Simulation summary

At the r2SCAN level, LaAg2Zn4 (I4/mmm) shows a second-order elastic constant C11 of 151 GPa, a second-order elastic constant C12 of 52.8 GPa, a second-order elastic constant C13 of 45.4 GPa, a second-order elastic constant C33 of 174 GPa, a second-order elastic constant C44 of 17.5 GPa and a second-order elastic constant C66 of 28.2 GPa.
At the r2SCAN+rVV10 level, VAsTe4 (C2/m) shows a second-order elastic constant C44 of 33.9 GPa, a second-order elastic constant C55 of 13.2 GPa, a second-order elastic constant C66 of 3.2 GPa, a second-order elastic constant C15 of -1.7 GPa, a second-order elastic constant C25 of -1.4 GPa and a second-order elastic constant C35 of -10.9 GPa.
According to r2SCAN+rVV10, orthorhombic MgSb (Pbca) has a second-order elastic constant C11 of 95.6 GPa, a second-order elastic constant C12 of 27.1 GPa, a second-order elastic constant C13 of 19.5 GPa, a second-order elastic constant C22 of 65.3 GPa, a second-order elastic constant C23 of 34.6 GPa and a second-order elastic constant C33 of 88.3 GPa.
At the r2SCAN level, tetragonal RuNiSrP2 (I-4m2) shows a second-order elastic constant C11 of 175 GPa, a second-order elastic constant C12 of 41.3 GPa, a second-order elastic constant C13 of 62.9 GPa, a second-order elastic constant C33 of 111 GPa, a second-order elastic constant C44 of 30.8 GPa and a second-order elastic constant C66 of 46.5 GPa.
At the r2SCAN level, CsTcO4 (Pnma) shows a second-order elastic constant C11 of 21.7 GPa, a second-order elastic constant C12 of 15.8 GPa, a second-order elastic constant C13 of 6.3 GPa, a second-order elastic constant C22 of 31.8 GPa, a second-order elastic constant C23 of 13.2 GPa and a second-order elastic constant C33 of 30.0 GPa.
According to r2SCAN, Y2Au2Zn3 (C2/m) has a second-order elastic constant C46 of -7.4 GPa.
According to r2SCAN, monoclinic CuAgOS (P21/m) has a second-order elastic constant C44 of 5.7 GPa, a second-order elastic constant C55 of 10.4 GPa, a second-order elastic constant C66 of 59.8 GPa, a second-order elastic constant C15 of -0.1 GPa, a second-order elastic constant C25 of 0.2 GPa and a second-order elastic constant C35 of -0.1 GPa.
At the r2SCAN level, Cu2HgO4 (I41/a) shows a second-order elastic constant C16 of 10.7 GPa.